Computed values

1. Ti2TaSb (P4/mmm): r²SCAN site-resolved magnetic moment (Ti) 0.12 μB
2. hcp Tl(10-10) on a monoclinic HfZrO4(001) [ferroelectric hafnia (100)] substrate: r2SCAN+rVV10 (remark: this method failed a lab check: work of separation) work of separation W_sep 0.493 J/m2
3. CuAlBr4 (copper aluminum bromide) (P-42c, tetragonal), Br vacancy defect, host decomposition products as atomic reservoirs: r2SCAN+rVV10 with HSE06 band edges (remark: further charges may be stable) E_form at the VBM (q = +1) 0.63 eV, E_form at the VBM (q = 0) 2.54 eV, E_form at the VBM (q = -1) 4.36 eV
4. NbCrBa2S4O2 (I4/mmm, tetragonal): HSE06 (remark: not the ground state) theoretical band gap Eg 1.15 eV
5. intermetallic MgGa2Al (P4/mmm, tetragonal): r²SCAN average Bader volume per Mg atom 6.0 Å³, average Bader volume per Ga atom 23.0 Å³, average Bader volume per Al atom 17.7 Å³
6. K2Na2P4O12·2H2O (P-1, triclinic): r²SCAN formation energy per atom -2.11 eV per atom
7. P2/c LuTaO4(11-1) on I4/mmm Ca4Sb2O(001): r2SCAN+rVV10 work of separation W_sep 0.71 J/m2, shortest distance across the interface 2.29 Å, interface dipole Δ -0.01 eV
8. intermetallic Y7Sc (Fm-3m, cubic): r²SCAN (remark: metallic, and in good metals electrons carry most of the heat) bulk/shear modulus ratio 1.57, vl 4.09 km s⁻¹, vt 2.40 km s⁻¹, mean sound velocity vm 2.66 km s⁻¹, characteristic Debye temperature Θ 247 K, amorphous limit of the lattice thermal conductivity 0.48 W m⁻¹ K⁻¹
9. CuAg2SbO4 (Cmmm, orthorhombic): r2SCAN+rVV10 volume 14.1 A^3/atom
10. CaSbAs (Cmcm, orthorhombic): r2SCAN+rVV10 g(EF) 0.32 per eV per atom
11. Cd contact on InAs(001): r2SCAN with HSE06 band edges (remark: this method failed a lab check: a barrier's change between two contacts on one III–V crystal; this method failed a lab check: a barrier's change between two nitrides or other such compounds on Si or Ge) Schottky barrier to the conduction band -0.233 eV, Schottky barrier to the valence band 0.483 eV
12. intermetallic Y5Co5Ga (Cmcm, orthorhombic): r²SCAN theoretical density 6.16 g/cm³, signed distance to the hull of all other phases (positive above) 51 meV/atom, cohesion energy 4.47 eV per atom, D(EF) 0.61 per eV per atom
13. Cs3Ca2NpSe6 (C2/m): r2SCAN+rVV10 E_hull 37 meV/atom, cohesion energy 4.07 eV per atom, theoretical density 5.05 g/cm³
14. Sr4SiP4 (P42/nmc, tetragonal), 300 K: r2SCAN+rVV10 median free path of the heat carriers 88 nm, median group velocity vg of the heat carriers 2.8 km s⁻¹, thermal-conductivity-weighted median phonon lifetime 27 ps
15. Bi10Mo3O24 (bismuth molybdenum oxide) (C2, monoclinic): r²SCAN dimensionless Fröhlich hole–phonon coupling constant 9.43, average LO phonon energy 43 meV
16. intermetallic Zr4Rh3Cu (Pmmm, orthorhombic): r²SCAN spectral width of the hyperbolic regime 0.00 eV, average imaginary part of the interband relative permittivity (800–2500 nm) 39
17. Rb3PbMn2Br9 (rubidium lead manganese bromide) (P-3m1, trigonal): r2SCAN+U+rVV10 volume 33.3 A^3/atom
18. Mo3IrB3 (molybdenum iridium boride) (Cmcm, orthorhombic): r²SCAN resistivity–mean free path product along the worst axis 15.0 ×10⁻¹⁶ Ω m²
19. Hf4IrAs (hafnium iridium arsenide) (P4/mcc, tetragonal): r²SCAN N_5d(EF) of Hf in states/(eV·Hf atom) 0.87, N_5d(EF) of Ir in states/(eV·Ir atom) 0.33, N_4s(EF) of As in states/(eV·As atom) 0.022, N_4p(EF) of As in states/(eV·As atom) 0.13
20. CaSnVO5 (calcium tin vanadium oxide) (C2/c, monoclinic): r2SCAN+U and HSE06 (remark: has imaginary modes) optical permittivity ε_opt 3.81, ε0 − ε∞ 19.0, real part of the refractive index 1.95, double refraction 0.118, R (below Eg) 0.104, electronic dipole polarizability 12.1 Å³ per formula unit
21. ordered Ta0.5Nb0.5RuNi2 (Pmm2, orthorhombic): MACE-MPA-0 (machine-learned potential) volume 13.3 A^3/atom
22. CsAlN4H8 (P4/n, tetragonal), mobile holes (h⁺): r2SCAN + spin-orbit coupling (remark: The holes are so heavy that they may hop rather than move in bands, which the calculation assumes) 300 K Seebeck coefficient when doped to 1e+18 carriers per cubic centimeter 777 uV/K, 300 K Seebeck coefficient when doped to 1e+19 carriers per cubic centimeter 579 uV/K, 300 K Seebeck coefficient when doped to 1e+20 carriers per cubic centimeter 381 uV/K, 300 K Seebeck coefficient when doped to 1e+21 carriers per cubic centimeter 182 uV/K
23. LiAg3Ru2O6 (lithium silver ruthenium oxide) (C2/m, monoclinic): r²SCAN Li-projected mean phonon frequency 337 cm⁻¹, Ag-projected mean phonon frequency 121 cm⁻¹, Ru-projected mean phonon frequency 232 cm⁻¹, O-projected mean phonon frequency 448 cm⁻¹
24. CoPd2 (I4/mmm): r²SCAN shear modulus of elasticity 70.4 GPa, Young modulus 186 GPa, Poisson's ratio σ 0.32, theoretical density 10.9 g/cm³, bulk modulus −V(∂P/∂V) 177 GPa, universal anisotropy 1.1